When MnCo3Ga2 (P-3m1) is calculated with DFT-r2SCAN, the log moment slope with log volume is 1.51 and the hydrostatic bulk modulus is 175 GPa. When L12 trinickel aluminide is calculated with DFT-r2SCAN, the log moment slope with log volume is 1.03 and the hydrostatic bulk modulus is 202 GPa. In the lab, it shows a bulk modulus of 179 GPa (from single-crystal elastic moduli). When Pt3Rh (Pm-3m, cubic) is calculated with DFT-r2SCAN, the log moment slope with log volume is 9.15 and the hydrostatic bulk modulus is 242 GPa. When LiO8 (P2/m, monoclinic) is calculated with r²SCAN+rVV10, the log moment slope with log volume is 0.24 and the hydrostatic bulk modulus is 19.5 GPa. We ran DFT-r2SCAN on YZn (Pnma, orthorhombic) and found that its log moment slope with log volume is -0.57 and its hydrostatic bulk modulus is 62.0 GPa. Experiment gives YZn (Pm-3m) a bulk modulus of 62 GPa. When Ba2SrCaRh (P4/mmm) is calculated with DFT-r2SCAN, the log moment slope with log volume is 4.95 and the hydrostatic bulk modulus is 18.9 GPa. When Fe3GeMn2 (I4_1/amd, tetragonal) is calculated with DFT-r2SCAN, the log moment slope with log volume is 0.91 and the hydrostatic bulk modulus is 134 GPa. When Ba2MnPd3Sb4 (P-4m2, tetragonal) is calculated with r²SCAN+rVV10, the log moment slope with log volume is 0.39 and the hydrostatic bulk modulus is 74.6 GPa.